Calculated properties

| Formula | Symmetry | Method | Lowest Γ-point phonon frequency excluding acoustic modes (imaginary reported as negative) [cm⁻¹] |
|---|---|---|---|
| GeV2C2Sn | P3m1 | DFT-PBEsol | 17.05 |